Calculated properties

formula & symmetry & case & functional & remark & result \\
\hline
YPSe3S & P-1 & (010)-oriented surface, terminated by half a plane of S over Y, from the bulk band edges & r2SCAN+rVV10 & - & surface ionization potential (IP) 6.24 eV \\
indium telluride (InTe) & Fm-3m & Be at the In position (Be_In), 1 in 16 & MACE-MPA-0 (machine-learned potential) & - & ΔE_sub 0.88 eV \\
bismuth indium telluride (BiIn2Te4) & P4/nnc & at 300 K & r2SCAN+rVV10 & - & 3rd-order/2nd-order force ratio in percent for thermal displacements with classical statistics 20; Γ_4ph as a percentage of Γ_total for heat-carrying phonons 12; percentage of κ_lat carried by phonon coherences 6 \\
intermetallic Y5Ga2Bi & I4/mcm & - & r2SCAN & - & hyperbolic window width 0.00 eV; average interband contribution to Im(ε) in the 800–2500 nm range 24 \\
Pr2Ti2O5S2 & I4/mmm & - & mBEEF & - & magnetic moment per atom 0.36 Bohr magnetons per atom \\
Mo5Re & C2/m & - & r2SCAN & - & ⟨d⟩ from the Re site to its 8 NNs 2.723 Å \\
intermetallic Hf2TiRh9 & P4/mmm & - & r2SCAN & - & elastic constant C11 360 GPa; elastic constant C12 185 GPa; elastic constant C13 186 GPa; elastic constant C33 358 GPa; elastic constant C44 164 GPa; elastic constant C66 166 GPa \\
intermetallic Eu2Au3In4 & P-62m & - & r2SCAN & - & formation energy -0.66 eV/atom \\
Ca3Al2Ge3 & Pnma & - & r2SCAN & - & number of electrons in occupied 3p states per Al atom 2.2; centre of gravity of the occupied Al 3p states with respect to the Fermi energy -4.10 eV; number of electrons in occupied 4s states per Ge atom 1.4; centre of gravity of the occupied Ge 4s states with respect to the Fermi energy -8.62 eV; number of electrons in occupied 4p states per Ge atom 3.7; centre of gravity of the occupied Ge 4p states with respect to the Fermi energy -2.40 eV \\
TiSe5 & Cmcm & - & r2SCAN & only rough, in a semimetal & ω_p,mid/ω_p,max (principal values) 0.66 \\
Ge3Nb3O14 & P-1 & (110)-oriented surface, on: anion & r2SCAN & - & E_ads(H) on an anion -2.82 eV \\
potassium sodium chromium oxide (KNa2CrO4) & I222 & - & r2SCAN+U & - & CBM effective mass 4.60 m0 \\
C6H12N2S4 & C2/m & - & r2SCAN+rVV10 & - & average Bader charge of C 0.03 e; average Bader charge of H 0.07 e; average Bader charge of N -0.84 e; average Bader charge of S 0.16 e \\
CaCdBi2S4Br2 & C2/m & - & MS-B86bl & - & atomic volume 27.7 Å³/atom \\
C18H12N4O4 & P-1 & - & r2SCAN+rVV10 & - & number of electrons in occupied 2p states per N atom 3.5; VBM-referenced center of mass of the occupied N 2p partial DOS -5.55 eV \\
rubidium sodium zinc fluoride (Rb2NaZnF6) & Fm-3m & - & r2SCAN & - & atomic volume 14.9 Å³/atom \\